DFT results

According to r²SCAN, Ge(SO4)2 (space group R3) has an avg. Bader charge (Ge) of 2.70 e, an avg. Bader charge (S) of 4.08 e and an avg. Bader charge (O) of -1.36 e.
According to r²SCAN, intermetallic Gd3Ni2 (space group C2/m, #12) has an avg. Bader charge (Gd) of 0.97 e and an avg. Bader charge (Ni) of -1.46 e.
According to r2SCAN+rVV10, C8H8Br2O2 (space group P21/c, #14) has an avg. Bader charge (C) of 0.24 e, an avg. Bader charge (H) of 0.07 e, an avg. Bader charge (O) of -1.16 e and an avg. Bader charge (Br) of -0.06 e.
According to r²SCAN, MgTa2Co3Sb3 (space group Cc) has an avg. Bader charge (Mg) of 1.61 e, an avg. Bader charge (Ta) of 1.25 e, an avg. Bader charge (Co) of -0.91 e and an avg. Bader charge (Sb) of -0.46 e.